| compound | space group | theory | result |
|---|---|---|---|
| ordered Hf₁.₅Ti₀.₅Cu₃ | Amm2 | PBEsol | unit-cell volume (20 atoms) 295.9 Å³ |
| Mg₅ZnO₆ | P3̄m1 | r²SCAN | unit cell volume (12 atoms) 111.9 Å³ |
| YNiGa | Pnma | r²SCAN | unit-cell volume 213.8 Å³; number of atoms in the cell 12; volume per atom 17.82 Å³ |
| TiSi₃C₄ | P3m1 | LDA | volume of the conventional unit cell 85.78 Å³; number of formula units Z 1 |